Bi2 Ca2 Se1 Sr2 (space group I4/mmm, no. 139) by HSE06 + spin-orbit coupling => intrinsic Seebeck coefficient at 900 K -160 μV/K
Ba1 O1 Sb2 Sr3 (space group I4mm, no. 107) by r²SCAN + spin-orbit coupling (remark: The undoped crystal's own electrons and holes change the coefficient by 10 μV/K or more up to 10¹⁸ per cm³ at 900 K, and the second set's often at heavier doping and lower temperature too. Those values hang on the gap, and on giving electrons and holes the same relaxation time. r2SCAN usually makes a gap too narrow. HSE06 gives these bands a gap of 1.13 eV) => Sa (undoped, 600 K) -118 μV/K, Sa (undoped, 900 K) -125 μV/K, intrinsic c-axis thermopower at 600 K -760 μV/K, intrinsic c-axis thermopower at 900 K -502 μV/K